{"formula": "RuRhO₄", "sg": "No. 65", "xc": "r2SCAN", "unit-cell volume (Z = 2) [Å³]": 124.8}
{"formula": "β-copper monoiodide", "sg": "No. 164", "xc": "HSE06+D3", "unit-cell volume [Å³]": 101.2, "number of formula units Z": 2, "volume per atom [Å³]": 25.30}
{"formula": "Bi₃LuO₆", "sg": "No. 148", "xc": "r2SCAN", "unit-cell volume (hexagonal axes) [Å³]": 1013, "number of formula units Z": 6, "volume per atom [Å³]": 16.89}
{"formula": "ZnBaCO₃F₂", "sg": "No. 176", "xc": "PBEsol", "cell volume [Å³]": 197.3, "number of formula units Z": 2}
{"formula": "CaTiN2", "sg": "Pmmn", "xc": "PBEsol", "cell volume [Å³]": 104.9, "number of atoms in the cell": 8}
{"formula": "LiSc2NbO6", "sg": "R3", "xc": "MACE-MPA-0 (machine-learned potential)", "cell volume (hexagonal axes) [Å³]": 360.3, "number of formula units Z": 3}
{"formula": "Ti2GeO6", "sg": "C222", "xc": "revPBE", "volume of the conventional unit cell [Å³]": 353.9, "number of formula units Z": 2}
{"formula": "RhIr₃Ti₂Ta₂", "sg": "No. 69", "xc": "PBEsol", "unit cell volume [Å³]": 483.5, "number of formula units Z": 4, "volume per atom [Å³]": 15.11}
{"formula": "PtScSi", "sg": "No. 62", "xc": "PBE", "unit-cell volume (Z = 4) [Å³]": 201.5, "volume per atom [Å³]": 16.79}
{"formula": "ZrCdSb₂", "sg": "No. 156", "xc": "PBE", "cell volume V [Å³]": 121.7, "number of atoms in the cell": 4, "volume per atom [Å³]": 30.43}
{"formula": "NiCoSi₄", "sg": "No. 123", "xc": "PET-OMat-S (machine-learned potential)", "cell volume V (6 atoms) [Å³]": 77.65}
{"formula": "Hf₂FeKO₆", "sg": "No. 38", "xc": "PBE", "unit-cell volume [Å³]": 280.6, "number of formula units Z": 2}